Computed values

[HSE] Y3Ni2Zn (P4/mmm), (101) surface, 6.5 Å film (remark: doubtful: it includes the strain energy of another functional's geometry): E_surf = 1.42 J/m2